r²SCAN run on Y3Au2In4 (C2/m) finished: V/N = 24.1 A^3/atom
r²SCAN run on rhombohedral Sc2MgTiB4N2 (R-3m, No. 166) finished: V/N = 10.0 A^3/atom